DFT results

ordered Zn2SbI0.5Br0.5 [I-4, No. 82] was studied in PET-OMAD-S (machine-learned potential), where its bulk modulus B equals 34 GPa.
intermetallic Th$_{2}$CuAu$_{3}$ [P6/mmm] was studied in PBEsol, where its bulk modulus B equals 120 GPa.
La3Ni4Si4 [Immm] was studied in PBEsol, where its bulk modulus B equals 113 GPa.
SrAg2SiS4 [I222] was studied in r2SCAN+rVV10, where its bulk modulus B equals 56 GPa.
HT-GeTbTi was studied in r2SCAN, where its bulk modulus B equals 91 GPa.
intermetallic Y$_{2}$Rh$_{4}$ZnGa$_{3}$ [P-4m2] was studied in r2SCAN, where its bulk modulus B equals 135 GPa.
Within r2SCAN, P$_{3}$Se$_{2}$TeY$_{6}$ [C2/m] is found to have a bulk modulus B of 82 GPa.
Within r2SCAN+rVV10, Cs3TeO4F [P-43m] is found to have a bulk modulus B of 27 GPa.
Within r2SCAN, intermetallic Y$_{2}$NiIr$_{3}$Ga$_{4}$ [P-4m2] is found to have a bulk modulus B of 148 GPa.
Within r2SCAN, the lanthanum gadolinium oxide LaGdO$_{2}$ [R-3m] is found to have a bulk modulus B of 124 GPa.
intermetallic KTl [Cmce] was studied in r2SCAN, where its bulk modulus B equals 12 GPa.
Within r2SCAN+rVV10, Sr6As3N [P21/c] is found to have a bulk modulus B of 43 GPa.